AgMnBr3 [C2/m], (110) surface plane, film thickness 11.5 Å
functional: HISS
magnetic moment: 1.0 μB/atom

Ti2Co21B6 [Fm-3m]
functional: DFT (r2SCAN)
remark: the magnetic order is undecided
magnetic moment: 0.9 μB/atom

CaCo4P2 [P42/mnm]
functional: DFT (r2SCAN)
magnetic moment: 0.0 μB/atom

WNi2Pd6 [C2/m]
functional: DFT (r2SCAN)
magnetic moment: 0.0 μB/atom

MnBr2 [P-3m1]
functional: B3LYP
remark: it relaxed far from the starting structure; in its own antiferromagnetic order
magnetic moment: 0.0 μB/atom

K2CuAl3Te6 [C2/c]
functional: DFT (r2SCAN)
magnetic moment: 0.0 μB/atom

NiSc2O4 [P-1]
functional: r²SCAN+U
remark: the magnetic order is undecided
magnetic moment: 0.3 μB/atom

BaRuPb2O6 [R-3], on the lattice of CaRuPb2O6
functional: DFT (r2SCAN)
magnetic moment: 0.2 μB/atom

Cs4IrS4 [C2/m]
functional: optB88-vdW
remark: not the ground state
magnetic moment: 0.3 μB/atom

BaLa3SbTe3 [P63mc]
functional: r²SCAN+rVV10
remark: the magnetic order is undecided
magnetic moment: 0.0 μB/atom

Zr6NS8O33F9 [P1]
functional: DFT (r2SCAN)
magnetic moment: 0.0 μB/atom

Ca7AgMg16F48 [C2/m]
functional: r²SCAN0
remark: the magnetic order is undecided
magnetic moment: 0.0 μB/atom

Co2Pt2Cu3 [C2/m]
functional: DFT (PBEsol)
magnetic moment: 0.5 μB/atom

Nb2V4CrMnSiB4 [P4/mcc]
functional: DFT (r2SCAN)
magnetic moment: 0.0 μB/atom

VPd12Ag3 [P4/mmm]
functional: DFT (r2SCAN)
magnetic moment: 0.0 μB/atom

Sc2Ge2TeF13 [P-1]
functional: r²SCAN+rVV10
magnetic moment: 0.0 μB/atom

Co4Ni5PtCu2 [I4/mmm]
functional: DFT (r2SCAN)
magnetic moment: 0.9 μB/atom

RbErS2 [R-3m]
functional: r²SCAN+rVV10
remark: 4f moments left out
magnetic moment: 0.0 μB/atom

Cu2CdO3 [Pmmn]
functional: r²SCAN+U
magnetic moment: 0.0 μB/atom

TiMoCo3Pt3 [P-4m2]
functional: r²SCAN-L
magnetic moment: 0.4 μB/atom

YCo2Al3 [Imma]
functional: DFT (r2SCAN)
magnetic moment: 0.5 μB/atom

KMnSbI6 [P312]
functional: r²SCAN+U+rVV10
magnetic moment: 0.0 μB/atom

Tl2BaSe2 [R-3m]
functional: HSE06+D3
magnetic moment: 0.0 μB/atom

Zr6CoRh [I4/mmm]
functional: DFT (r2SCAN)
magnetic moment: 0.2 μB/atom

NpAs2 [P4/nmm], (100) surface plane, film thickness 3.9 Å
functional: DFT (r2SCAN)
magnetic moment: 1.0 μB/atom

Y6CuBi2 [P-62m]
functional: r²SCAN+rVV10
magnetic moment: 0.6 μB/atom

LiAlCr4Te8 [F-43m]
functional: r²SCAN+rVV10
magnetic moment: 0.9 μB/atom

KBeUS4 [P21/m]
functional: DFT (r2SCAN)
magnetic moment: 0.0 μB/atom

Co2Ir [Pnma]
functional: DFT (r2SCAN)
magnetic moment: 1.6 μB/atom

CeNiTeO6 [P42nm]
functional: r²SCAN+U
magnetic moment: 0.0 μB/atom

Ba4GaFeSe2 [Pm]
functional: DFT (r2SCAN)
magnetic moment: 0.3 μB/atom

MgNiN [P4/mmm]
functional: DFT (r2SCAN)
magnetic moment: 0.0 μB/atom